DFT results

[r²SCAN] tetragonal Nb4Rh5Bi5 (I-4, tetragonal): ΔEf = -0.3 eV per atom
[r²SCAN] orthorhombic CsWSbO6 (Ima2, orthorhombic): ΔEf = -2.1 eV per atom
[r²SCAN] monoclinic BaHf20Se12 (P2/m, monoclinic): ΔEf = -1.0 eV per atom
[r²SCAN] monoclinic Ba8In2P (C2/m, monoclinic): ΔEf = -0.5 eV per atom
[r²SCAN] orthorhombic CaPd6In5 (Cmmm, orthorhombic): ΔEf = -0.6 eV per atom
[r²SCAN] tetragonal Ba2CuUO6 (I4/m, tetragonal): ΔEf = -2.8 eV per atom
[HSE] hexagonal Sc3CuZn3Si2 (P-62m, hexagonal) (remark: doubtful: it includes the strain energy of another functional's geometry): ΔEf = -0.6 eV per atom
[r²SCAN] rhombohedral TlBiTiSnO6 (R3m, rhombohedral): ΔEf = -1.9 eV per atom
[HSE] triclinic tungsten oxytetrafluoride (P-1, triclinic) (remark: it relaxed far from the starting structure): ΔEf = -2.6 eV per atom; vs observed: WOF4 (C2/m): formation enthalpy = -1394.4 kJ/mol (298.15 K)
[HSE] tetragonal CsMg3GeSb (P4/nmm, tetragonal): ΔEf = -0.5 eV per atom
[r²SCAN] hexagonal Sc4TiP5 (P63/mmc, hexagonal): ΔEf = -1.6 eV per atom
[r²SCAN] orthorhombic CoNi2 (Immm, orthorhombic): ΔEf = 0.0 eV per atom
[r²SCAN+rVV10] rhombohedral Hf3NbSe8 (R-3m, rhombohedral): ΔEf = -1.4 eV per atom
[r²SCAN] orthorhombic V3MoMn4 (Pmmm, orthorhombic): ΔEf = -0.1 eV per atom
[HSE] monoclinic Ba3AlN3 (C2/m, monoclinic): ΔEf = -0.7 eV per atom
[r²SCAN] trigonal SrRhNpO6 (P-31c, trigonal): ΔEf = -2.4 eV per atom
[r²SCAN+rVV10] hexagonal SrBi (P63/mmc, hexagonal): ΔEf = -1.0 eV per atom
[AM05] AuZn3 (Pmm2): ΔEf = -0.1 eV per atom; vs observed: AuZn3 (Pm-3n): formation enthalpy = -93.8 kJ/mol (298 K)
[r²SCAN] TiCuAu2 (Pmmm): ΔEf = -0.3 eV per atom
[r²SCAN] monoclinic ordered Sc0.5Ga0.5N (P2/m, monoclinic): ΔEf = -1.1 eV per atom
[r²SCAN+U] Sr15Cu8PdO24 (C2): ΔEf = -2.2 eV per atom
[r²SCAN+rVV10] monoclinic copper zinc silicon sulfide (Pc, monoclinic): ΔEf = -0.7 eV per atom
[r²SCAN] trigonal CuAuNiSn2 (P3m1, trigonal): ΔEf = 0.0 eV per atom
[SevenNet-l3i5 (machine-learned potential)] Hf2Zr4Ni5Ru (I4mm): ΔEf = -0.4 eV per atom
[r²SCAN] orthorhombic Tl2HgSe2 (Pbam, orthorhombic): ΔEf = -0.4 eV per atom
[r²SCAN] Li6PSe5Cl (F-43m): ΔEf = -1.1 eV per atom
[r²SCAN+rVV10] trigonal GeBi4STe6 (P-3m1, trigonal): ΔEf = -0.3 eV per atom
[r²SCAN] trigonal LaGaSi (P3m1, trigonal): ΔEf = -0.8 eV per atom
[HSEsol] C15 ZrZn2 (Fd-3m): ΔEf = -0.3 eV per atom; vs observed: formation enthalpy = -148 kJ/mol, or -0.512 eV/atom (298 K)
[MS1] ZrNb5Ir2 (P-4m2) (remark: doubtful: it includes the strain energy of another functional's geometry): ΔEf = -0.5 eV per atom
[r²SCAN+D4] monoclinic Li2MoO3(TeO3) (P21/c, monoclinic): ΔEf = -2.0 eV per atom
[r²SCAN] orthorhombic YNi2Al3 (Cmcm, orthorhombic): ΔEf = -0.6 eV per atom